LiBSiO₄ [I4̄] | SevenNet-l3i5+D3(BJ) (machine-learned potential) | unit cell volume: 132.7 Å³ | number of formula units Z: 2 | volume per atom: 9.476 Å³
Sr₄ZrTi₃O₁₂ [Pmmm] | hybrid DFT (HSE06) | unit cell volume: 248.2 Å³ | number of formula units Z: 1